Calculated properties

La2Zn3Ga5 [P-4m2, #115] / r2SCAN meta-GGA / ε_2^inter(3 eV) 17 / ε_2^inter(5 eV) 6.9
KBa2InTe3 [R3m, #160] / r2SCAN+rVV10 / ΔE_f -1.5 eV atom⁻¹
Cu2SiSe3 [Cc], Mg on Cu's site, site 4a at 0 0.09 0 / r2SCAN with HSE06 band edges / (0/+) CTL above the VBM 1.38 eV / (0/+) CTL below the CBM 0.01 eV
La6CP2Se3 [C2/m, #12] / r2SCAN+rVV10 / resistivity × MFP, worst axis 31.0 ×10⁻¹⁶ Ω m²